1. rhombohedral BiSbSe₄ (R3̄m, #166): r2SCAN+rVV10 mean atomic volume 27 Å³/atom
2. rhombohedral TaNb₂VTe₈ (R3m, #160): r2SCAN+rVV10 Ta 5d electron count per atom (filled states) 4.1, normalized first moment of the occupied Ta 5d projected density of states about EF -2.44 eV, Nb 4d electron count per atom (filled states) 4.2, normalized first moment of the occupied Nb 4d projected density of states about EF -2.33 eV, V 3d electron count per atom (filled states) 3.9, normalized first moment of the occupied V 3d projected density of states about EF -1.74 eV